DFT results

## LaPdGa11 in C2/m
r2SCAN results
E_above_hull: 143 meV atom⁻¹
atomization energy per atom: 3.23 eV per atom
electronic DOS g(E<sub>F</sub>): 0.35 per eV per atom
band value of the electronic specific heat coefficient: 10.8 mJ/(mol K²)
density: 7.04 g/cm^3

## Nd<sub>3</sub>NiAlS<sub>7</sub> in P6<sub>3</sub>
r2SCAN results
Cv (T = 50 K): 71 J/(mol K)
Cv (T = 100 K): 162 J/(mol K)
Cv (T = 200 K): 245 J/(mol K)
Cv (T = 298 K): 271 J/(mol K)
Cv (T = 600 K): 292 J/(mol K)
Cv (T = 1000 K): 296 J/(mol K)

## Ta4ZnB in P4/mcc
r2SCAN results
E_above_hull: 10 meV atom⁻¹
atomization energy per atom: 6.93 eV per atom
electronic DOS g(E<sub>F</sub>): 0.49 per eV per atom
band value of the electronic specific heat coefficient: 6.96 mJ/(mol K²)
density: 14.72 g/cm^3
ΔH<sub>f</sub> (incl. SOC): -0.355 eV per atom

## Ti<sub>3</sub>MoAl<sub>2</sub> in P-3m1
PBEsol+DMFT results
γ: 5.946 mJ/(mol K²)